Task: estimate the r2SCAN+U result for Sr2NiNbO6 [C2/m].
Answer: hull distance 9 meV per atom, DOS at EF 0.14 per eV per atom, bare Sommerfeld coefficient 3.2 mJ/(mol K²) and crystal density 5.81 g/cm3